Computed values

ZnWO$_{4}$ (P2$_{1}$/c, No. 14) by r2SCAN (remark: has imaginary modes) -> largest imaginary phonon frequency -180 cm-1, maximum phonon frequency 924 cm-1
BaSmFe$_{2}$O$_{5}$ (P4/mmm, No. 123) by r²SCAN+U (remark: has imaginary modes) -> largest imaginary phonon frequency -424 cm-1, maximum phonon frequency 670 cm-1, frequency of the highest longitudinal optical (LO) mode at the Γ point 620 cm-1
BaHfN$_{2}$ (I-42d, No. 122) by r2SCAN (remark: has imaginary modes) -> largest imaginary phonon frequency -18 cm-1, maximum phonon frequency 818 cm-1
MnV$_{2}$(PO$_{4}$)$_{3}$ (C2/c, No. 15) by r²SCAN+U (remark: has imaginary modes) -> largest imaginary phonon frequency -146 cm-1
BiCu2AlSe4 (I-42m) by r²SCAN+rVV10 (remark: has imaginary modes) -> largest imaginary phonon frequency -42 cm-1, maximum phonon frequency 391 cm-1, frequency of the highest longitudinal optical (LO) mode at the Γ point 368 cm-1
RbMgAuTe2 (Cmme) by r²SCAN+rVV10 (remark: has imaginary modes) -> largest imaginary phonon frequency -11 cm-1, maximum phonon frequency 300 cm-1
CoN2Se2 (C2/m) by r²SCAN+rVV10 (remark: has imaginary modes) -> largest imaginary phonon frequency -101 cm-1, maximum phonon frequency 2398 cm-1
Y$_{4}$MnS$_{7}$ (Cm, No. 8) by r2SCAN (remark: has imaginary modes) -> largest imaginary phonon frequency -11 cm-1, maximum phonon frequency 344 cm-1, frequency of the highest longitudinal optical (LO) mode at the Γ point 341 cm-1